Calculated properties

Compound	Symmetry	Case	Method	Remark	Electronic specific heat coefficient C$_{el}$/T [mJ/(mol K²)]
AgAl$_3$Co$_3$Ir	P4mm, #99	-	PBEsol+DMFT	-	126.48
NbO$_4$W	P2/m, #10	-	PBEsol+DMFT	-	6.504
Ti3SbO2	P-3m1	at 12 GPa	PBEsol+DMFT	-	17.058
RuTa$_2$	Fmmm, #69	-	PBEsol+DMFT	-	9.033
Al$_3$Au$_2$HfPtTi$_2$	Amm2, #38	-	PBEsol+DMFT	-	10.098
CoNi4Cu3	P2/m	+2% biaxial strain in the (001) plane	PBEsol+DMFT	-	110.80
SnTe$_4$Ti	P3m1, #156	-	PBEsol+DMFT	-	6.630
CoSi$_3$Zr$_3$	C2/m, #12	-	PBEsol+DMFT	-	13.895
W2V2CN3	Cmmm	-	PBEsol+DMFT	-	21.032
AlNNiO	P4/nmm, #129	-	PBEsol+DMFT	-	5.808
Ti3TaN	Pm-3m	-	PBEsol+DMFT	-	7.360
CoMo	Pm$\bar{3}$m, #221	-	PBEsol+DMFT	not the ground state	27.44